Simulation summary

We ran GAM on wurtzite ZnPo and found that its lowest zone-centre optic mode frequency (negative when imaginary) is 37.34 cm⁻¹. When YGaB2O6 (R-3) (temperature: 300, mass of: Y, mass: 138.9) is calculated with Boltzmann equation in PET-MAD, on a structure that the potential relaxed and DFT didn't, with Y's mass set to 138.9, the relative coherence contribution to the lattice thermal conductivity at room temperature (BTE, machine-learned potential, mass of one element modified) is 5.44 %, the MLP-BTE ratio of four-phonon to total scattering for heat-conducting modes at room temperature, with the mass of one atomic species altered is 3.8 %, the mean free path above which phonons carry half of the heat at room temperature (Boltzmann transport equation, machine-learned potential, altered mass for one element) is 41.5 nm, the κ_lat(300 K) along the a axis from the BTE with MLIP force constants and mass substitution on one element is 6.96 W/(m·K), the κ_ph,b (300 K, BTE with an ML potential, modified mass for one atomic species) is 6.96 W/(m·K) and the MLIP-based κ_ph parallel to c at room temperature from the Peierls–Boltzmann equation, with one element assigned a different atomic mass is 7.81 W/(m·K). When La12Ni6Au (Im-3) is calculated with r²SCAN, the g(E_F) is 0.82 per eV per atom. When Ti4Rh2Pd3 (C2/m) is calculated with r²SCAN, the Ti 3d projected DOS at the Fermi level (states/eV per Ti atom) is 1.16, the Rh 4d projected DOS at the Fermi level (states/eV per Rh atom) is 0.37 and the Pd 4d projected DOS at the Fermi level (states/eV per Pd atom) is 0.21.